TaH2 (tantalum dihydride) (Fm-3m) by PBEsol → coherence length ξ of the defect-free superconductor 102 nm, λep⟨(ħω)²⟩ 1449 meV², superconducting gap variation over the Fermi surface 33 %, λL (clean limit) 40 nm, logarithmic average phonon frequency ω_log 15.1 meV
CuSe2 (copper diselenide) (Pnnm) by PBEsol → coherence length ξ of the defect-free superconductor 714 nm, λep⟨(ħω)²⟩ 101 meV², λL (clean limit) 50 nm, logarithmic average phonon frequency ω_log 11.7 meV